Computed values

Crystal, Symmetry, Functional, Result
Au3 Sb2 Sn2, C2/m, r²SCAN+rVV10, unit cell volume 342.9 Å³; number of formula units Z 2
Ba8 In2 Pt1, C2/m, r2SCAN meta-GGA, unit cell volume 959.6 Å³; number of formula units Z 2; volume per atom 43.62 Å³
As1 Cr1 O4, Pnma, HSE06 hybrid DFT, unit cell volume 270.5 Å³; number of atoms in the cell 24
Cu2 Pb1 Se3 Te1 Zn1, Cm, SevenNet-l3i5 (machine-learned potential), unit cell volume 416.9 Å³; number of atoms in the cell 16
Ca1 O3 Se1, P2_1/c, r2SCAN meta-GGA, unit cell volume 283.4 Å³; number of formula units Z 4
F6 Sn1 Sr1, R-3, r2SCAN meta-GGA, "unit cell volume (hexagonal axes, 24 atoms) 502.1 Å³"
Cr1 F12 Na4 Pt1, R-3m, PET-OMat-S (machine-learned potential), "unit cell volume (hexagonal axes, Z = 3) 753.8 Å³; volume per atom 13.96 Å³"
Ni1 O6 Sr2 U1, Fm-3m, HSE06 hybrid DFT, unit cell volume 546.2 Å³; number of formula units Z 4; volume per atom 13.65 Å³
Ag1 Bi1 In1 Ni3, P-6m2, HISS+SOC, unit cell volume 95.34 Å³; number of atoms in the cell 6; volume per atom 15.89 Å³
F6 Li1 Na1 Zr1, P312, r²SCAN+D3(BJ), unit cell volume 109.5 Å³; number of atoms in the cell 9
As2 Ga1 In3 Sb2, C2/m, r²SCAN+SOC, unit cell volume 392.1 Å³; number of formula units Z 2
B2 Mn1 Mo2, P4/mbm, r2SCAN meta-GGA, unit cell volume (Z = 2) 106.7 Å³
NbNi2Be3, P6/mmm, r2SCAN meta-GGA, unit cell volume (Z = 3) 192.1 Å³
Al4 Bi3 In2 P3, P3m1, DFT (PBEsol), unit cell volume 328.3 Å³; number of atoms in the cell 12; volume per atom 27.36 Å³
WC-type VN, P-6m2, r2SCAN meta-GGA, unit cell volume 17.05 Å³; number of atoms in the cell 2
fluorite HfH2, -, DFT (PBEsol), unit cell volume (12 atoms) 102.0 Å³
Cu1 In1 Sn2, P-3m1, DFT (PBEsol), unit cell volume (Z = 1) 92.27 Å³
Ba6 Ge3 Pb1 Sn2, C2, DFT (PBEsol), unit cell volume (24 atoms) 846.8 Å³; volume per atom 35.28 Å³
C1 Mg2 Pt6, Fm-3m, r2SCAN meta-GGA, unit cell volume (36 atoms) 524.3 Å³
Ni3 Sb1, I4/mmm, HSE06 hybrid DFT, unit cell volume (8 atoms) 99.76 Å³
Al2InBNP3, Cm, DFT (PBEsol), unit cell volume 265.3 Å³; number of formula units Z 2; volume per atom 16.58 Å³
delafossite CuInO2, R-3m, r²SCAN+rVV10, unit cell volume (hexagonal axes) 162.4 Å³; number of atoms in the cell 12
ZrFe4Au, F-43m, HSE06 hybrid DFT, unit cell volume 354.2 Å³; number of formula units Z 4
Ba3 Lu1 O9 Sb2, Immm, r2SCAN meta-GGA, unit cell volume (60 atoms) 890.4 Å³